Calculated properties

Within PBEsol, Co4Ir2Ni3 (C2/m) is found to have a unit-cell volume of 202.4 Å³ and a number of formula units Z of 2.
Within rigid-ion Morse (force field), BaSr2Ti3O9 (Cmmm) is found to have a unit-cell volume of 369.7 Å³, a number of atoms in the cell of 30 and a volume per atom of 12.32 Å³.
Within r²SCAN, AlB2-type MoB2 is found to have a unit-cell volume (Z = 1) of 26.27 Å³.
ScTlF6 (R-3) was studied in r²SCAN, where its unit-cell volume (hexagonal axes, 24 atoms) equals 360.8 Å³ and its volume per atom equals 15.03 Å³.
Within MACE-MPA-0 (machine-learned potential), Cu2Ag3 (C2/m) is found to have a unit-cell volume (10 atoms) of 157.4 Å³.
Within PBEsol, CdHgZn2Sn4Sb8 (C2) is found to have a unit-cell volume of 1048 Å³ and a number of formula units Z of 2.
ordered PbSnSe0.5S1.5 (Cmmm) was studied in HSE06, where its unit-cell volume (16 atoms) equals 419.0 Å³ and its volume per atom equals 26.19 Å³.
Ga4Al2Sb3As3 (Cm) was studied in PBEsol, where its unit-cell volume equals 620.7 Å³ and its number of atoms in the cell equals 24.
Within r²SCAN, Gd2Pd2In (P4/mbm) is found to have a unit-cell volume of 224.5 Å³ and a number of atoms in the cell of 10.
K2LiAlH6 (R-3m) was studied in r²SCAN, where its unit-cell volume (hexagonal axes) equals 727.8 Å³ and its number of formula units Z equals 6.
Within PBEsol, Zr2Ta3C5 (R-3m) is found to have a unit-cell volume (hexagonal axes, 30 atoms) of 348.5 Å³ and a volume per atom of 11.62 Å³.
Within BLYP, PtCu3 (Pm-3m) is found to have a unit-cell volume of 55.00 Å³ and a number of atoms in the cell of 4.
Within CHGNet 0.3.0 (machine-learned potential), CaLaAuSi3 (Amm2) is found to have a unit-cell volume of 530.0 Å³, a number of formula units Z of 4 and a volume per atom of 22.08 Å³.
Within r²SCAN, NiIr4 (I4/m) is found to have a unit-cell volume of 135.8 Å³, a number of atoms in the cell of 10 and a volume per atom of 13.58 Å³.
Within r²SCAN, Co3B7O13Br (Cc) is found to have a unit-cell volume of 884.2 Å³ and a number of atoms in the cell of 96.
LaPt3Al2 (P6/mmm) was studied in r²SCAN, where its unit-cell volume (6 atoms) equals 108.8 Å³ and its volume per atom equals 18.14 Å³.
NiCu2 (P-3m1) was studied in r²SCAN, where its unit-cell volume equals 33.06 Å³ and its number of atoms in the cell equals 3.
CdMgSSe (P-4m2) was studied in r²SCAN, where its unit-cell volume equals 205.5 Å³ and its number of formula units Z equals 2.
ordered AlP0.75As0.25 (Amm2) was studied in GFN1-xTB (tight binding), where its unit-cell volume (16 atoms) equals 342.9 Å³.
Within r²SCAN, Ni2CuC2 (P-3m1) is found to have a unit-cell volume (Z = 1) of 45.90 Å³.
Within LDA+U, InVO4 (I4_1/amd) is found to have a unit-cell volume (Z = 4) of 289.8 Å³.
Li2HgSiS2Se2 (Fmm2) was studied in PET-OMat-S (machine-learned potential), where its unit-cell volume equals 733.8 Å³ and its number of formula units Z equals 4.
Within r2SCANh, Ba2ZnWO6 (Fm-3m) is found to have a unit-cell volume of 533.2 Å³ and a number of formula units Z of 4.
LaIrP (P2_13) was studied in r²SCAN, where its unit-cell volume equals 251.2 Å³ and its number of formula units Z equals 4.